DFT results

Formula & Symmetry & System & Theory & Remark & Result \\
\hline
alpha-Na3UO4 & - & - & r²SCAN+U & - & conduction-band effective mass along c 4.6 m_e \\
SrYCuTe3 & Cmcm & - & r²SCAN+rVV10 & - & elastic constant C44 0.5 GPa; elastic constant C55 25.3 GPa; elastic constant C66 34.7 GPa \\
Cs2Sn(NH2)6 & P-3, #147 & cesium vacancy, Δμ from equilibrium with the host's decomposition products & r²SCAN+rVV10 with HSE06 band edges & further charges may be stable & defect formation energy E^f for a mid-gap Fermi level 1.99 eV \\
LiGdSe2 & R-3m, #166 & - & r2SCAN & - & DOS effective mass m_d* of the conduction band 1.3 m_e; N_c at 300 K 3.6e+19 cm⁻³; energy separation to the next conduction band of the same spin 0.00 eV; effective hole mass 0.84 m_e; density of states effective mass of holes 2.2 m_e; valence band effective density of states N_v at 300 K 8.2e+19 cm⁻³ \\
Mg2InN & R-3m, #166 & - & r2SCAN & - & frequency of the lowest Γ-point optical mode (negative values denote imaginary frequencies) 45.20 1/cm \\
InClBr2 & P1 & - & r²SCAN+D3(BJ) & - & frequency of the lowest Γ-point optical mode (negative values denote imaginary frequencies) 56.28 1/cm \\
C13H13BrN2O3 & P-1, #2 & - & HSE06 & - & calculated min. direct gap 5.09 eV; calculated band gap in the presence of spin-orbit coupling 5.06 eV \\
NaDyS2 & R-3m & - & r2SCAN & without LO-TO splitting & top zone-centre optical mode 281 1/cm \\
TlCuSe & P4/nmm, #129 & isolated sheet, 1L & r²SCAN+rVV10 & doubtful: two programs disagree under rev-vdW-DF2 & calculated minimum vertical band gap 1.115 eV \\
TbNi2Sb2 & P4/nmm, #129 & - & r2SCAN & - & number of electrons in occupied 5d states per Tb atom 2.3; normalized first moment of the occupied Tb 5d projected density of states about E_F -2.78 eV; number of electrons in occupied 3d states per Ni atom 9.0; normalized first moment of the occupied Ni 3d projected density of states about E_F -2.09 eV; number of electrons in occupied 5s states per Sb atom 1.6; normalized first moment of the occupied Sb 5s projected density of states about E_F -10.32 eV \\
Sc2CoNiAl & Imm2, #44 & - & r2SCAN & - & Drude plasma energy ħΩ_p 4.28 eV; √⟨v_F²⟩ 4.06 ×10⁵ m/s; figure of merit ρ_0λ 11.6 ×10⁻¹⁶ Ω m²; lowest plasma frequency ω_p 2.75 eV; maximum plasma frequency 5.82 eV; ρλ product along the best axis 7.02 ×10⁻¹⁶ Ω m² \\
ordered Mg0.5Hg0.5S & Cm, #8 & - & r2SCAN & signs depend on the cell's orientation & piezoelectric tensor component e31 -0.16 C/m2; piezoelectric tensor component e32 0.39 C/m2; piezoelectric tensor component e33 -0.21 C/m2; piezoelectric tensor component e35 0.25 C/m2 \\